Calculated properties

In$_{2}$GaAlP$_{4}$ in R3m was studied in AM05, where its volume of the unit cell (hexagonal axes, 24 atoms) equals 548.2 Å³.
B$_{3}$As$_{2}$Sb in P3m1 was studied in optB86b-vdW, where its volume of the unit cell equals 92.23 Å³ and its number of formula units Z equals 1.